{"formula": "wurtzite LiBr", "xc": "r²SCAN+rVV10", "ΔE (rock salt − this phase) [meV/atom]": -13}